tetragonal Ga2In2AuAg3Te8 (space group P-4, No. 81) by Boltzmann equation in r2SCAN+rVV10 => lattice thermal conductivity anisotropy ratio κ_max/κ_min at room temperature (BTE, r2SCAN) 1.18, κ_lat along the lowest-conductivity axis (T = 300 K, BTE, r²SCAN) 0.50 W m⁻¹ K⁻¹, average phonon linewidth-to-frequency ratio at room temperature from the Boltzmann transport equation with r2SCAN 5.80 %, directionally averaged lattice thermal conductivity κ_L at room temperature from the r2SCAN phonon BTE 0.56 W m⁻¹ K⁻¹
tetragonal NpTl4O5 (space group I4/m, No. 87) by Boltzmann equation in r2SCAN+rVV10 (remark: without scattering by spins) => lattice thermal conductivity anisotropy ratio κ_max/κ_min at room temperature (BTE, r2SCAN) 1.76, κ_lat along the lowest-conductivity axis (T = 300 K, BTE, r²SCAN) 1.07 W m⁻¹ K⁻¹, direction-averaged lattice thermal conductivity κ_L at room temperature from dispersion-corrected r2SCAN 1.34 W m⁻¹ K⁻¹